DFT results

AlZn5Ni6 (#10) by r²SCAN -> Ni 3d PDOS per atom integrated over occupied states 9.0, nickel 3d band centre (filled states only, Fermi level at zero) -1.94 eV, Zn 3d PDOS per atom integrated over occupied states 10, zinc 3d band centre (filled states only, Fermi level at zero) -7.53 eV, Al 3p PDOS per atom integrated over occupied states 2.9, aluminum 3p band centre (filled states only, Fermi level at zero) -4.38 eV
MgSrBaSe3 (#62) by r2SCAN+rVV10 -> Ba 5p PDOS per atom integrated over occupied states 6.0, occupied Ba 5p band centre relative to the VBM -12.21 eV, Se 4p PDOS per atom integrated over occupied states 5.4, occupied Se 4p band centre relative to the VBM -1.39 eV